Calculated properties

## Ba6HfO8 in Fm-3m
r2SCAN meta-GGA results
one-dimensional r.m.s. amplitude of vibration of barium atoms at 298 K: 0.106 Å
one-dimensional r.m.s. amplitude of vibration of hafnium atoms at 298 K: 0.067 Å
one-dimensional r.m.s. amplitude of vibration of oxygen atoms at 298 K: 0.097 Å

## Sr₆Sc₂Al₄O₁₅ in C2
r2SCAN meta-GGA results
one-dimensional r.m.s. amplitude of vibration of strontium atoms at 298 K: 0.087 Å
one-dimensional r.m.s. amplitude of vibration of scandium atoms at 298 K: 0.066 Å
one-dimensional r.m.s. amplitude of vibration of aluminum atoms at 298 K: 0.063 Å
one-dimensional r.m.s. amplitude of vibration of oxygen atoms at 298 K: 0.093 Å

## Sr₂DyNbO₆ in P2₁/c
r2SCAN meta-GGA results
one-dimensional r.m.s. amplitude of vibration of strontium atoms at 298 K: 0.088 Å
one-dimensional r.m.s. amplitude of vibration of dysprosium atoms at 298 K: 0.063 Å
one-dimensional r.m.s. amplitude of vibration of niobium atoms at 298 K: 0.058 Å
one-dimensional r.m.s. amplitude of vibration of oxygen atoms at 298 K: 0.092 Å

## Mg₃₁NiO₃₂ in Pm3̄m
r2SCAN+U results
one-dimensional r.m.s. amplitude of vibration of magnesium atoms at 298 K: 0.062 Å
one-dimensional r.m.s. amplitude of vibration of nickel atoms at 298 K: 0.058 Å
one-dimensional r.m.s. amplitude of vibration of oxygen atoms at 298 K: 0.062 Å

## Nb3Co2Si in Fd-3m
r2SCAN meta-GGA results
one-dimensional r.m.s. amplitude of vibration of niobium atoms at 298 K: 0.078 Å
one-dimensional r.m.s. amplitude of vibration of cobalt atoms at 298 K: 0.069 Å
one-dimensional r.m.s. amplitude of vibration of silicon atoms at 298 K: 0.070 Å

## LiCl·H₂O in Cmcm
r2SCAN meta-GGA results
one-dimensional r.m.s. amplitude of vibration of lithium atoms at 298 K: 0.187 Å
one-dimensional r.m.s. amplitude of vibration of oxygen atoms at 298 K: 0.131 Å
one-dimensional r.m.s. amplitude of vibration of hydrogen atoms at 298 K: 0.192 Å
one-dimensional r.m.s. amplitude of vibration of chlorine atoms at 298 K: 0.134 Å

## Sr₂YMoO₆ in P2₁/c
r2SCAN+U results
one-dimensional r.m.s. amplitude of vibration of strontium atoms at 298 K: 0.090 Å
one-dimensional r.m.s. amplitude of vibration of yttrium atoms at 298 K: 0.064 Å
one-dimensional r.m.s. amplitude of vibration of molybdenum atoms at 298 K: 0.057 Å
one-dimensional r.m.s. amplitude of vibration of oxygen atoms at 298 K: 0.093 Å

## Ba₂RhNbO₆ in Fm3̄m
r2SCAN meta-GGA results
one-dimensional r.m.s. amplitude of vibration of barium atoms at 298 K: 0.072 Å
one-dimensional r.m.s. amplitude of vibration of rhodium atoms at 298 K: 0.048 Å
one-dimensional r.m.s. amplitude of vibration of niobium atoms at 298 K: 0.053 Å
one-dimensional r.m.s. amplitude of vibration of oxygen atoms at 298 K: 0.076 Å

## La₃BeSbS₇ in P6₃
r2SCAN meta-GGA results
one-dimensional r.m.s. amplitude of vibration of lanthanum atoms at 298 K: 0.104 Å
one-dimensional r.m.s. amplitude of vibration of beryllium atoms at 298 K: 0.108 Å
one-dimensional r.m.s. amplitude of vibration of antimony atoms at 298 K: 0.102 Å
one-dimensional r.m.s. amplitude of vibration of sulfur atoms at 298 K: 0.107 Å

## Fe6GeSi in P4/mmm
r2SCAN meta-GGA results
one-dimensional r.m.s. amplitude of vibration of iron atoms at 298 K: 0.084 Å
one-dimensional r.m.s. amplitude of vibration of germanium atoms at 298 K: 0.082 Å
one-dimensional r.m.s. amplitude of vibration of silicon atoms at 298 K: 0.099 Å

## Mo₃B₂ in P4/mbm
r2SCAN meta-GGA results
one-dimensional r.m.s. amplitude of vibration of molybdenum atoms at 298 K: 0.051 Å
one-dimensional r.m.s. amplitude of vibration of boron atoms at 298 K: 0.065 Å

## Sr2WMoO6 in P21/c
r2SCAN+U results
one-dimensional r.m.s. amplitude of vibration of strontium atoms at 298 K: 0.084 Å
one-dimensional r.m.s. amplitude of vibration of tungsten atoms at 298 K: 0.052 Å
one-dimensional r.m.s. amplitude of vibration of molybdenum atoms at 298 K: 0.053 Å
one-dimensional r.m.s. amplitude of vibration of oxygen atoms at 298 K: 0.087 Å

## monoclinic FeAsO₄
r2SCAN+U results
one-dimensional r.m.s. amplitude of vibration of iron atoms at 298 K: 0.077 Å
one-dimensional r.m.s. amplitude of vibration of arsenic atoms at 298 K: 0.072 Å
one-dimensional r.m.s. amplitude of vibration of oxygen atoms at 298 K: 0.102 Å

## wurtzite GaAs in P6₃mc
r2SCAN meta-GGA results
one-dimensional r.m.s. amplitude of vibration of gallium atoms at 298 K: 0.091 Å
one-dimensional r.m.s. amplitude of vibration of arsenic atoms at 298 K: 0.083 Å

## Y₂MgSe₄ in Fd3̄m
r2SCAN+rVV10 results
one-dimensional r.m.s. amplitude of vibration of yttrium atoms at 298 K: 0.104 Å
one-dimensional r.m.s. amplitude of vibration of magnesium atoms at 298 K: 0.111 Å
one-dimensional r.m.s. amplitude of vibration of selenium atoms at 298 K: 0.104 Å

## InS in Pnnm
r2SCAN meta-GGA results
one-dimensional r.m.s. amplitude of vibration of indium atoms at 298 K: 0.117 Å
one-dimensional r.m.s. amplitude of vibration of sulfur atoms at 298 K: 0.112 Å